r2SCAN+rVV10 predicts that S₃SnTeZr (P3m1) has a density of states within about 0.2 eV of the Fermi level of 0.135 states/eV per atom.
PBEsol gives V5S4 (I4/m) a density of states within about 0.2 eV of the Fermi level of 0.630 states/eV per atom.
PBEsol+SOC gives Y2PtPdP2 (P-6m2) a density of states within about 0.2 eV of the Fermi level of 0.390 states/eV per atom.
WC predicts that TiFeNi₂ intermetallic (I4/mmm) has a density of states within about 0.2 eV of the Fermi level of 0.617 states/eV per atom, a mean Fermi velocity of 3.505 10⁵ m/s, a spin polarisation near the Fermi level of -49.15 % and a largest spin moment on one atom of 2.125 μB.
PBEsol predicts that the (100) facet of tungsten molybdenum carbide (WMoC) (Pca2₁) (12.1 Å film) has a density of states within about 0.2 eV of the Fermi level of 0.593 states/eV per atom.
AM05 predicts that As₂In₃Sb (P3̄m1) (-1.2% uniaxial strain along [0001]) has a density of states within about 0.2 eV of the Fermi level of 0.476 states/eV per atom.
r2SCAN-L gives Hg₃SeSnTe₃ (R3m) a density of states within about 0.2 eV of the Fermi level of 0.381 states/eV per atom.
r2SCAN gives the (112̄0) facet of manganese zinc carbide (Mn₂ZnC) (R3̄m) (4.2 Å film) a density of states within about 0.2 eV of the Fermi level of 0.517 states/eV per atom, a spin polarisation near the Fermi level of -21.32 % and a largest spin moment on one atom of 3.260 μB.
HSE06 predicts that the (010) surface of AgCuNiSn (Ama2) (8.9 Å film) (remark: doubtful) has a density of states within about 0.2 eV of the Fermi level of 0.340 states/eV per atom.
HSE06 gives HfPt2Si2 (I4/mmm) (on the lattice of HfNi2Si2) a density of states within about 0.2 eV of the Fermi level of 0.388 states/eV per atom.
r2SCAN gives CaHf₂Pt₃ intermetallic (P4/mmm) a density of states within about 0.2 eV of the Fermi level of 0.542 states/eV per atom.
r2SCAN predicts that Ta2Ag (Fmmm) has a density of states within about 0.2 eV of the Fermi level of 0.629 states/eV per atom and a mean Fermi velocity of 4.661 10⁵ m/s.
PBEsol gives barium scandium selenide (Ba₂ScSe₄) (I4/mmm) (remark: doubtful: the average over energy may be far from the value at the Fermi level itself, and can even change the other way) a density of states within about 0.2 eV of the Fermi level of 0.991 states/eV per atom.
TM predicts that FeRu₃ intermetallic (I4/mmm) (remark: not the ground state) has a density of states within about 0.2 eV of the Fermi level of 1.172 states/eV per atom, a mean Fermi velocity of 3.937 10⁵ m/s, a spin polarisation near the Fermi level of 14.60 % and a largest spin moment on one atom of 1.960 μB.
LDA gives the (101) facet of Ti₂Cr intermetallic (I4/mmm) (11.6 Å film) a density of states within about 0.2 eV of the Fermi level of 1.693 states/eV per atom.
LAK predicts that SnS3 (P4/mmm) (remark: doubtful) has a density of states within about 0.2 eV of the Fermi level of 0.605 states/eV per atom and a mean Fermi velocity of 7.332 10⁵ m/s.
SCAN+rVV10 predicts that the (101̄0) facet of MgScGa intermetallic (P6₃/mmc) (8.2 Å film) has a density of states within about 0.2 eV of the Fermi level of 1.000 states/eV per atom.
r2SCAN predicts that the (110) facet of Rh₃NiGa₂ intermetallic (P4/mmm) (6.3 Å film) has a density of states within about 0.2 eV of the Fermi level of 0.511 states/eV per atom, a spin polarisation near the Fermi level of -23.51 % and a largest spin moment on one atom of 1.145 μB.
PBEsol gives cobalt germanide (CoGe₂) (C2/m) (+3% biaxial strain in the (001) plane, other dimensions held) a density of states within about 0.2 eV of the Fermi level of 0.553 states/eV per atom, an energy relative to the unstrained cell of 24.06 meV/atom and a mean in-plane stress, positive in tension of 8.322 GPa.
r2SCAN gives zinc gallium germanide (Zn₄GaGe) (Pmmm) a density of states within about 0.2 eV of the Fermi level of 0.293 states/eV per atom, a Drude plasma energy (mean over directions) of 9.730 eV and a resistivity times mean free path, ρλ (mean over directions) of 7.515 10⁻¹⁶ Ω m².
r2SCAN+rVV10 predicts that barium tungsten titanium oxide (Ba₂WTiO₆) (Fm3̄m) (on the lattice of Sr2WTiO6) has a density of states within about 0.2 eV of the Fermi level of 0.270 states/eV per atom.
OFR2 gives Pd₇In intermetallic (I4/mmm) (at 7.5 GPa) a density of states within about 0.2 eV of the Fermi level of 1.185 states/eV per atom.
BEEF-vdW predicts that Sr₂AgAl intermetallic (P2₁/m) has a density of states within about 0.2 eV of the Fermi level of 0.724 states/eV per atom.
PBEsol predicts that GeLaPZn₂ (Cmcm) has a density of states within about 0.2 eV of the Fermi level of 0.269 states/eV per atom.